Computed values

## In₂S₃ in I4₁/amd, No. 141, Zn on the In site (Zn_In), site 8e at 0 0.25 0.2, in the growth that favours it most
r2SCAN with HSE06 band edges results
formation energy with Fermi level in mid gap: 0.68 eV

## Mg2HgCdS4 in I-42m, In on Cd's site, in the growth that favours it most
r2SCAN with HSE06 band edges results
formation energy with Fermi level in mid gap: -0.26 eV

## C₁₇H₁₀AgF₅N₄O₂ in P-1, No. 2, C vacancy defect (Vac_C), site 2i at 0.12 0.54 0.41, in equilibrium with the phases into which the crystal would decompose
r2SCAN+rVV10 with HSE06 band edges results
formation energy with Fermi level in mid gap: 0.79 eV

## Ba₂Cu₂Cd₂S₅ in C2/m, No. 12, La on the Ba site (La_Ba), in the growth that favours it most
r2SCAN with HSE06 band edges results
formation energy with Fermi level in mid gap: 1.19 eV

## LaY3O6 in C2, La on Y's site, site 4c at 0.24 0.28 0.74, in the growth that favours it most
r2SCAN with HSE06 band edges results
remark: further charges may be stable
formation energy with Fermi level in mid gap: 0.07 eV

## KIO4 in I41/a, K vacancy, in equilibrium with the phases into which the crystal would decompose
r2SCAN with HSE06 band edges results
remark: further charges may be stable
formation energy with Fermi level in mid gap: 2.05 eV

## CsPrS₂ in R-3m, No. 166, antisite Pr on the Cs sublattice (Pr_Cs), in the growth that favours it most
r2SCAN+rVV10 with HSE06 band edges results
remark: further charges may be stable
formation energy with Fermi level in mid gap: -0.17 eV

## CuMg₂AlSe₄ in I-42m, No. 121, antisite Al on the Mg sublattice (Al_Mg), in the growth that favours it most
r2SCAN with HSE06 band edges results
remark: further charges may be stable
formation energy with Fermi level in mid gap: 0.38 eV

## Mg₃Al₁₄O₂₄ in Cm, No. 8, O vacancy defect (Vac_O), site 2a at 0.27 0 0.63, in the growth that favours it most
r2SCAN with HSE06 band edges results
remark: further charges may be stable
formation energy with Fermi level in mid gap: 0.80 eV

## Na5Pr4Si4O16F in I-4, P on Si's site, in the growth that favours it most
r2SCAN with HSE06 band edges results
formation energy with Fermi level in mid gap: -0.50 eV

## ZnSiAsP in I2₁2₁2₁, No. 24, Al on the Si site (Al_Si), in the growth that favours it most
r2SCAN with HSE06 band edges results
formation energy with Fermi level in mid gap: 0.00 eV

## GeAsSe in Pnna, No. 52, As vacancy defect (Vac_As), in the growth that favours it most
r2SCAN+rVV10 with HSE06 band edges results
formation energy with Fermi level in mid gap: 1.88 eV